crystal & space group & case & method & remark & result \\
\hline
KAuBr2 & P63/mmc & - & PET-MAD-S 1.6 (machine-learned potential) & without LO-TO splitting & top zone-centre optical mode 250 1/cm \\
YTa$_3$N$_6$ & P6$_3$/m & - & DFT (r2SCAN) & - & heat of formation -1.34 eV atom⁻¹ \\
Sr$_2$MgZn$_2$O$_5$ & C2/m & - & DFT (r2SCAN) & - & magnetic moment per atom 0.00 Bohr magnetons per atom \\
yttrium scandate (100) with a molybdenum(110) overlayer & - & - & r²SCAN+rVV10 & this method failed a lab check: work of separation & work of separation 2.00 J m⁻² \\
chromium selenide bromide (CrSeBr) & Pmmn & sheet, 2 layers & r²SCAN+rVV10 & - & magnetic moment per atom 1.00 Bohr magnetons per atom \\
barium selenide (100) with a platinum diselenide (0001) overlayer & - & - & r²SCAN+rVV10 & this method failed a lab check: work of separation & work of separation 0.431 J m⁻² \\
Y$_3$NiPd$_2$In$_3$ & P-62m & - & DFT (r2SCAN) & - & palladium electric field gradient (V$_{zz}$) 14.0 ×10²¹ V/m²; asymmetry parameter of the electric field gradient at Pd 0.00; modulus of the palladium nuclear quadrupole coupling e²Qq/h 223 MHz; highest Pd NQR frequency 66.9 MHz; indium electric field gradient (V$_{zz}$) -3.18 ×10²¹ V/m²; asymmetry parameter of the electric field gradient at In 0.45 \\
Tb$_3$Se$_4$ & I-43d & - & DFT (r2SCAN) & - & selenium electric field gradient (V$_{zz}$) 3.30 ×10²¹ V/m²; asymmetry parameter of the electric field gradient at Se 0.00 \\
V$_3$MnFe$_2$ & P-3m1 & j: 0.64, double counting: fixed, bands: pbesol, kelvin: 600 & PBEsol+DMFT at 600 K with J = 0.64 eV and a fixed double counting, paramagnetic & - & paramagnetic DMFT band gap 0.0 eV; mass enhancement m*/m from DFT+DMFT 1.75; Sommerfeld coefficient γ per formula unit from DMFT 66.7 mJ/(mol K²); largest screened local moment along one axis from paramagnetic DMFT 0.75 μ_B; max. local √⟨m_z²⟩ (DMFT) 1.93 μ_B \\
Ru$_2$CuAl$_3$ & Cmmm & - & DFT (r2SCAN) & - & Ru 4d contribution to N(E$_F$) in states per eV per Ru atom 0.46; Cu 3d contribution to N(E$_F$) in states per eV per Cu atom 0.15; Al 3p contribution to N(E$_F$) in states per eV per Al atom 0.20 \\
ordered Ga$_{0.5}$Al$_{0.5}$Te & P-6m2 & - & r²SCAN+rVV10 & - & vib. free energy (50 K) 28 meV/atom; vib. free energy (100 K) 23 meV/atom; vib. free energy (200 K) -1 meV/atom; vib. free energy (298 K) -36 meV/atom; vib. free energy (600 K) -184 meV/atom; vib. free energy (1000 K) -441 meV/atom \\
Tl$_3$SeO$_4$F & I4/mcm & - & HSE06@PBE & - & computed band-gap energy 4.09 eV \\